Computed values

Q: What does hybrid DFT (HSE06) give for AlAuCuGaTe4 [I-4, #82]?
A: The calculated electronic band gap is 0.72 eV.